Simulation summary

r2SCAN meta-GGA gives Hf4NiGa (I422) a partial DOS of Hf 5d states at EF per eV and Hf atom of 1.11, a partial DOS of Ni 3d states at EF per eV and Ni atom of 0.54, a partial DOS of Ga 4s states at EF per eV and Ga atom of 0.020 and a partial DOS of Ga 4p states at EF per eV and Ga atom of 0.33.
HSE06 hybrid DFT predicts that NbVC (P21/m) has a lowest optical phonon frequency at Γ (imaginary shown as negative) of 166.0 cm^-1.